DFT results

Crystal & Functional & Shortest distance across [Å] & Interface dipole [eV] \\
\hline
Pmmn CuTe(001) on Cmc21 Si2N2O(110) & r2SCAN+rVV10 & 2.85 & -1.00 \\